First-principles data

When a pair made of a hafnium-site vacancy and fluorine substituting for oxygen in monoclinic hafnia is calculated with HSE06 (remark: the host may rearrange around F_O–v_Hf(-1); the host may rearrange around v_Hf(-2)), the E_bind (F(O)^+1 + V(Hf)^-2 → (F(O)–V(Hf))^-1, energy released on pairing) is 1.38 eV.
We ran r2SCAN+rVV10 on Si0.38Al0.31Hf0.31O1.845 glass (remark: a learned potential made the glass) and found that its ρ is 4.700 g cm⁻³, its Young's modulus (Y) is 95.152 GPa, its mean coordination of the cations is 4.759, its bond length (mean) is 1.861 angstrom and its formation energy E_f is -3.242 eV per atom.
We ran r²SCAN on Mn4Co8Al3Ge (space group R-3m, #166) and found that its stiffness coefficient c11 is 389 GPa, its stiffness coefficient c12 is 122 GPa, its stiffness coefficient c13 is 90.0 GPa, its stiffness coefficient c33 is 422 GPa, its stiffness coefficient c44 is 102 GPa and its stiffness coefficient c14 is 43.8 GPa.
When Fe3Co5 (space group Im-3m, #229) is calculated with r²SCAN, the Bader partial charge averaged over Fe sites is 0.26 e and the Bader partial charge averaged over Co sites is -0.16 e.